Q: What does PBEsol give for Sc2Al3AgSe8 in Imm2?
A: The ΔH_f is -1.03 eV atom⁻¹.

Q: What does r2SCAN give for monoclinic Li5NbO5 in C2/m?
A: The elastic tensor component C44 is 59.6 GPa, the elastic tensor component C55 is 54.0 GPa, the elastic tensor component C66 is 90.4 GPa, the elastic tensor component C15 is 0.9 GPa, the elastic tensor component C25 is 17.1 GPa and the elastic tensor component C35 is -13.0 GPa.

Task: estimate the r2SCAN result for tetragonal Mo4N5Y in P4/mmm.
Answer: ΔH_f -0.80 eV atom⁻¹

Q: What does r2SCAN give for tetragonal As3AuLa2Pd4 in P-4m2?
A: The imaginary part of the dielectric constant due to interband transitions at 3 eV is 11 and the imaginary part of the dielectric constant due to interband transitions at 5 eV is 7.9.

Task: estimate the r2SCAN result for YFeC in Imma.
Answer: mass density 5.47 g cm⁻³, energy of cohesion 5.65 eV atom⁻¹ and N(E_F) 0.189 per eV per atom

Task: estimate the r2SCAN result for cubic GaNi4Zr in F-43m.
Answer: dip position in the reflection spectrum 570 nm and dip reflectivity R_dip 50 %

Task: estimate the HSE06 result for tetragonal GeIn2S in I-42d.
Answer: calculated band gap E_g 0.69 eV

Q: What does r²SCAN+rVV10 with HSE06 band edges give for P63mc GaN(11-20) on Pnnm RuP2(010)?
A: The valence band step from RuP2 to GaN is -0.91 eV and the conduction band step from RuP2 to GaN is 1.24 eV.